Simulation summary

Calculations on tetragonal WCo2Ru [#123] with DFT (r2SCAN) yield a NN Co–Ru separation of 2.60 Å and a NN W–Co separation of 2.60 Å.

Calculations on tetragonal BaCd2Ge2 [#139] with r2SCAN with spin–orbit coupling (remark: The undoped crystal's own electrons and holes change the coefficient by 10 μV/K or more up to 10²¹ per cm³ at 300 K, up to 10²¹ at 600 K and up to 10²¹ at 900 K, and the second set's often at heavier doping and lower temperature too. Those values, of which some even have their sign reversed, hang on the overlap, and on giving electrons and holes the same relaxation time. r2SCAN can close a real gap) yield an intrinsic σ/τ along the a axis at 300 K of 220 ×10¹⁸ per Ω m s, an intrinsic σ/τ along the a axis at 600 K of 230 ×10¹⁸ per Ω m s, an intrinsic σ/τ along the a axis at 900 K of 240 ×10¹⁸ per Ω m s, an undoped conductivity σ along lattice vector c divided by scattering time τ at 300 K of 150 ×10¹⁸ per Ω m s, an undoped conductivity σ along lattice vector c divided by scattering time τ at 600 K of 170 ×10¹⁸ per Ω m s and an undoped conductivity σ along lattice vector c divided by scattering time τ at 900 K of 190 ×10¹⁸ per Ω m s.